Calculations on ordered Hg2Sn0.5Ge0.5Se4 (C2, No. 5) with PET-OMAD-S (machine-learned potential) yield a volume of the unit cell of 751.1 Å³, a number of atoms in the cell of 28 and a volume per atom of 26.82 Å³.

Calculations on InAuP2O6 (C2) with PBE+D3(BJ) yield a unit cell volume of 264.2 Å³ and a number of formula units Z of 2.

Calculations on SnZn4O5 (R3m) with DFT (PBE) yield a volume of the conventional unit cell (hexagonal axes, 30 atoms) of 407.8 Å³.

With r2SCAN-L, we obtain for CuIn4 intermetallic (Pm-3m, No. 221) a unit cell volume of 134.2 Å³ and a number of atoms in the cell of 5.

Calculations on the magnesium molybdenum nitride Mg3MoN4 (P-62m, No. 189) with r2SCAN meta-GGA yield a volume of the conventional unit cell of 247.9 Å³ and a number of atoms in the cell of 24.

With r2SCAN meta-GGA, we obtain for LiCuMnSe2 (P3m1) a unit cell volume (5 atoms) of 94.80 Å³.

With PET-OMat-S (machine-learned potential), we obtain for SrAl2Te4 (P4/nbm) a unit-cell volume of 479.0 Å³ and a number of formula units Z of 2.

With DFT-LDA, we obtain for the lithium lead silicide LiPbSi (P63/mmc, No. 194) a cell volume (Z = 2) of 122.7 Å³.

Calculations on YHgPb (P63mc) with r2SCAN meta-GGA yield a unit-cell volume (Z = 2) of 159.3 Å³ and a volume per atom of 26.55 Å³.

Calculations on nickel monogermanide (P213, No. 198) with HSE06 hybrid DFT yield a unit-cell volume of 101.6 Å³ and a number of formula units Z of 4.

With r2SCAN meta-GGA, we obtain for KAl(SeO4)2 (P-3, No. 147) a unit cell volume of 169.7 Å³ and a number of formula units Z of 1.

With r2SCAN meta-GGA, we obtain for the magnesium cadmium sulfide Mg2Cd5S7 (R3m, No. 160) a unit-cell volume (hexagonal axes) of 1034 Å³ and a number of formula units Z of 3.